{"compound": "Mo2 S1 Se2 Te1", "space_group": "P3m1", "method": "r2SCAN+rVV10", "interband threshold energy E_ib [eV]": 1.07, "total solar absorptance of an opaque surface [%]": 59, "VLT (10 nm film) [%]": 28, "spectral width of the hyperbolic regime [eV]": 0.00, "absorptive part ε_2 of the interband dielectric function averaged from 800 to 2500 nm": 1.5}
{"compound": "Ag1 As1 Sr1", "space_group": "I4_1md", "method": "r2SCAN+rVV10", "interband threshold energy E_ib [eV]": 0.46, "total solar absorptance of an opaque surface [%]": 61, "VLT (10 nm film) [%]": 26, "spectral width of the hyperbolic regime [eV]": 0.00, "absorptive part ε_2 of the interband dielectric function averaged from 800 to 2500 nm": 2.7}
{"compound": "Ca2 Sn1 Zn1", "space_group": "P2_1/m", "method": "r2SCAN meta-GGA", "interband threshold energy E_ib [eV]": 0.30, "negative of the ratio of the real to the imaginary part of the permittivity at 633 nm": 0.19, "total solar absorptance of an opaque surface [%]": 43, "VLT (10 nm film) [%]": 26, "spectral width of the hyperbolic regime [eV]": 0.00, "absorptive part ε_2 of the interband dielectric function averaged from 800 to 2500 nm": 24}